DFT results

compound	symmetry	method	result	experiment
Ag2BeGeS4	I-4	DFT-r2SCAN	E_hull 0.0 meV/atom; cohesive energy E_c 3.69 eV/atom; crystal density 4.47 g/cm³	-
VPrO3	P21/c, #14	r2SCAN+U	E_hull 0.0 meV/atom; crystal density 6.62 g/cm³; net moment of the non-4f electrons 0.00 μB per formula unit	VPrO3 (perovskite, Pnma): density = 6.759 g/cm³ (from unit-cell volume)
CsPaBr4	C2/m	r2SCAN+rVV10	E_hull 21 meV/atom; cohesive energy E_c 4.08 eV/atom; crystal density 5.04 g/cm³; formation energy with SOC -1.795 eV/atom	-
C18H14O4	P-1, #2	r2SCAN+rVV10	E_hull 213 meV/atom; cohesive energy E_c 5.28 eV/atom; crystal density 1.51 g/cm³	-
InLaBa2Te4	P2/m, #10	r2SCAN+rVV10	E_hull 97 meV/atom; cohesive energy E_c 4.29 eV/atom; crystal density 5.48 g/cm³; formation energy with SOC -1.617 eV/atom	-
CrAgTl2Cl6	C2/m, #12	r2SCAN+U+rVV10	E_hull 4 meV/atom; crystal density 5.29 g/cm³; formation energy with SOC -1.144 eV/atom	-
HfKF5	Immm, #71	DFT-r2SCAN	E_hull 75 meV/atom; cohesive energy E_c 5.45 eV/atom; crystal density 3.70 g/cm³; formation energy with SOC -3.786 eV/atom	-
BaZrGe2O7	C2	DFT-r2SCAN	E_hull 49 meV/atom; cohesive energy E_c 5.83 eV/atom; crystal density 5.05 g/cm³	-